{"compound": "Zr₅Ir₃H", "space_group": "P6₃/mcm", "method": "DFT-r2SCAN", "total magnetic moment [μB per formula unit]": 0.00}
{"compound": "SrSn₃S₄", "space_group": "R3", "method": "DFT-r2SCAN", "total magnetic moment [μB per formula unit]": 0.00}
{"compound": "LiSrMg₃Bi₃", "space_group": "R3m", "method": "HSEsol", "total magnetic moment [μB per formula unit]": 0.00}
{"compound": "LiSrGe₂", "space_group": "Pnma", "method": "r²SCAN+rVV10", "total magnetic moment [μB per formula unit]": 0.00}
{"compound": "Pb₂FeHgO₄", "space_group": "P4/mmm", "method": "WC", "remark": "another spin order may be lower", "total magnetic moment [μB per formula unit]": 3.15}
{"compound": "LiFeO₃", "space_group": "R-3", "method": "SOGGA", "total magnetic moment [μB per formula unit]": 0.00}
{"compound": "Nb₄MoS₈", "space_group": "P6₃/mmc", "method": "DFT-r2SCAN", "total magnetic moment [μB per formula unit]": 0.00}
{"compound": "RbYPt₄", "space_group": "R-3m", "method": "DFT-r2SCAN", "total magnetic moment [μB per formula unit]": 0.00}